Simulation summary

Within PBE+D3(BJ), beta-NaS in #194 is found to have a volume of the conventional unit cell of 168.2 Å³, a number of atoms in the cell of 8 and a volume per atom of 21.03 Å³.
CaInP in P3m1 was studied in PET-OMat-S (machine-learned potential), where its unit cell volume (Z = 1) equals 79.29 Å³.
Within r2SCAN+rVV10, C₄H₁₆Cl₆N₂Ti in #58 is found to have a unit-cell volume of 700.6 Å³ and a number of atoms in the cell of 58.
Within PET-OMat-S (machine-learned potential), Sn₇Si₂C in #160 is found to have a cell volume V (hexagonal axes) of 883.1 Å³ and a number of formula units Z of 3.
AlCuLa₂O₆ in #14 was studied in DFT-r2SCAN, where its volume of the conventional unit cell (20 atoms) equals 224.2 Å³.
Within r2SCAN+D4, GaAl2As2P in P3m1 is found to have a volume of the unit cell (6 atoms) of 130.8 Å³.
NpNa₆O₆ in #148 was studied in r2SCAN+U, where its unit cell volume (hexagonal axes) equals 540.1 Å³ and its number of atoms in the cell equals 39.
Within DFT-PBEsol, AlIn₃AsP₃ in #25 is found to have a cell volume of 197.4 Å³ and a number of formula units Z of 1.
Within DFT-HSE06, akimotoite (MgSiO₃) in #148 is found to have a volume of the conventional unit cell (hexagonal axes, Z = 6) of 262.2 Å³ and a volume per atom of 8.740 Å³.
HgFeNpO6 in P42nm was studied in r2SCAN+U, where its unit cell volume equals 234.4 Å³, its number of atoms in the cell equals 18 and its volume per atom equals 13.02 Å³.
TmNi2B2C in I4/mmm was studied in DFT-r2SCAN, where its volume of the conventional unit cell (12 atoms) equals 125.9 Å³ and its volume per atom equals 10.49 Å³.
AlK₂H₅ in #123 was studied in vdW-DF-cx, where its volume of the conventional unit cell (Z = 1) equals 122.1 Å³.